Calculated properties

[DFT-r2SCAN] Sr₂SeS (P4/mmm, tetragonal): volume of the conventional unit cell = 117.2 Å³, number of formula units Z = 1
[DFT-r2SCAN] PdNiAs (P6̄2m, hexagonal): cell volume V = 124.0 Å³, number of formula units Z = 3, volume per atom = 13.78 Å³
[DFT-r2SCAN] In₂USnO₈ (Cmmm, orthorhombic): unit-cell volume (24 atoms) = 315.6 Å³
[DFT-r2SCAN] Ca₃Ni₄In₇ (C2/m, monoclinic): cell volume (28 atoms) = 581.3 Å³
[DFT-r2SCAN] TlAg₂RhF₆ (R3̄, rhombohedral): unit cell volume (hexagonal axes) = 468.9 Å³, number of atoms in the cell = 30
[DFT-r2SCAN] CdHg₂Se₃ (P3m1, trigonal): cell volume (Z = 1) = 176.7 Å³, volume per atom = 29.45 Å³
[r²SCAN+rVV10] InAsSe (Cmc2₁, orthorhombic): cell volume = 713.8 Å³, number of atoms in the cell = 24
[DFT-r2SCAN] Ti₃WRu₃Co (P4mm, tetragonal): cell volume = 113.8 Å³, number of atoms in the cell = 8
[DFT-r2SCAN] BaLaTeS (C2/m, monoclinic): conventional cell volume (16 atoms) = 531.2 Å³
[DFT-PBE] Si₂GeSn (R3m, rhombohedral): cell volume (hexagonal axes) = 299.5 Å³, number of atoms in the cell = 12, volume per atom = 24.96 Å³
[DFT-r2SCAN] TiTaAlC (P63mc): conventional cell volume = 112.1 Å³, number of formula units Z = 2, volume per atom = 14.01 Å³
[DFT-r2SCAN] TiMoN (I4₁md, tetragonal): cell volume (Z = 4) = 144.1 Å³
[PET-MAD-S 1.6 (machine-learned potential)] Pb₅S₂SeTe₂ (R3̄m, rhombohedral): volume of the unit cell (hexagonal axes) = 916.1 Å³, number of formula units Z = 3
[DFT-r2SCAN] CaSiAs₂ (C2/c, monoclinic): unit cell volume = 1521 Å³, number of formula units Z = 16
[DFT-PBEsol] AuAgSn₂ (P3m1, trigonal): conventional cell volume = 272.9 Å³, number of atoms in the cell = 12
[PET-OMAD-S (machine-learned potential)] Ba₄CuAu₂Zn (Cm, monoclinic): volume of the conventional unit cell = 1024 Å³, number of formula units Z = 4, volume per atom = 31.99 Å³